Calculated properties

Calculations on Ta<sub>4</sub>Se<sub>5</sub>S<sub>3</sub> [#8] with rVV10 yield a unit cell volume of 533.5 Å³, a number of formula units Z of 2 and a volume per atom of 22.23 Å³. Calculations on CrCuCsTe<sub>2</sub>Se [#11] with r2SCAN+rVV10 yield a unit cell volume of 345.7 Å³ and a number of atoms in the cell of 12.